{"formula": "Si2SnGe", "sg": "P31m", "xc": "r2SCAN meta-GGA", "cell volume V [Å³]": 288.9, "number of formula units Z": 3}
{"formula": "BaZn2Si2", "sg": "I4/mmm", "xc": "r2SCAN meta-GGA", "unit cell volume [Å³]": 204.2, "number of formula units Z": 2}
{"formula": "MgSn2O5", "sg": "Cmcm", "xc": "rigid-ion Morse (force field)", "volume of the unit cell [Å³]": 415.6, "number of atoms in the cell": 32}
{"formula": "Li2HfTeO6", "sg": "R3", "xc": "revTPSS", "unit cell volume (hexagonal axes) [Å³]": 319.2, "number of atoms in the cell": 30}
{"formula": "Sc4Pt3Sb4", "sg": "P-4m2", "xc": "r2SCAN meta-GGA", "unit-cell volume [Å³]": 247.6, "number of atoms in the cell": 11}
{"formula": "TaPd2In", "sg": "P4/mmm", "xc": "vdW-DF-cx", "cell volume (Z = 1) [Å³]": 68.63, "volume per atom [Å³]": 17.16}
{"formula": "BiSbTe3", "sg": "P2/m", "xc": "PBE+D3(BJ)", "unit cell volume (10 atoms) [Å³]": 326.8, "volume per atom [Å³]": 32.68}
{"formula": "BaSrZrSnO6", "sg": "F-43m", "xc": "PET-OMAD-S (machine-learned potential)", "conventional cell volume (40 atoms) [Å³]": 560.2}